First-principles data

1. Fe5MnPd4 (Cmmm, No. 65): DFT (PBEsol) density of states within about 0.2 eV of the Fermi energy 0.898 states/eV per atom, spin polarization around the Fermi energy -49.93 %, maximum local spin moment 3.274 μB
2. ScLaPt2Al2 (P-3m1, No. 164), pressurized to 8 GPa: HSE06 hybrid DFT density of states within about 0.2 eV of the Fermi energy 0.431 states/eV per atom